compound; space group; functional; density of states at the Fermi energy [per eV per atom]
TiIrGa2; Cmcm, orthorhombic; r2SCAN; 0.41
MnRuRhZn; F-43m; r2SCAN; 0.56
Sr2PdAgIn4; Amm2, orthorhombic; r2SCAN; 0.38
Ba2Pd2Sn; Fdd2, orthorhombic; r2SCAN; 0.068
TiTaIrPt; I-4m2, tetragonal; r2SCAN; 0.78
LaAu4Sn6; I-42m, tetragonal; r2SCAN; 0.48
K4PaPu3Te8; R-3m, rhombohedral; r2SCAN+rVV10; 0.71
La2PtCuAs2O2; P-4m2, tetragonal; r2SCAN; 0.33
Nb2Al; P4_2/mnm, tetragonal; r2SCAN; 0.61
CeYSeS; R3m, rhombohedral; r2SCAN; 0.54
InZrSe2; P-3m1, trigonal; r2SCAN+rVV10; 0.37
Zr2Ir3Pt3; Pmmm, orthorhombic; r2SCAN; 0.53
MnNi2; Cmcm, orthorhombic; r2SCAN; 0.55
IrIn3; P4_2/mnm, tetragonal; r2SCAN; 0.19
Eu2Os2Si2B; C2/m, monoclinic; r2SCAN; 0.93
Ir4GaAl3; P4/mmm, tetragonal; r2SCAN; 0.20
SrNi5Ge2; Immm; r2SCAN; 0.59
FeIr5; Cmmm, orthorhombic; r2SCAN; 0.77
Ag13Sb2; P-1, triclinic; r2SCAN; 0.27
YAg2Ga2; P4/nmm; r2SCAN; 0.47
Ba4AuGa; P4/mmm; r2SCAN+rVV10; 0.73
Nb2Ni2GeSi; Pmc21; r2SCAN; 0.60
Hf2TaC2; C2/c, monoclinic; r2SCAN; 0.32
Ca2Rh5InAs2; P4/mbm, tetragonal; r2SCAN; 0.29
TiGaAl2; I4/mmm, tetragonal; r2SCAN; 0.36
HfFeZn11; C2/m, monoclinic; r2SCAN; 0.29
Pd3IrSe8; R-3m; r2SCAN+rVV10; 0.35
Pb2InGeS5; Cmc21; r2SCAN; 0.12
Ta3Fe8Al; P3m1, trigonal; r2SCAN; 0.58
BaCaMgIn; F-43m, cubic; r2SCAN; 0.72
MgAg14Ga; Amm2, orthorhombic; r2SCAN; 0.34
Ni2ZnSn; Fm-3m; r2SCAN; 0.42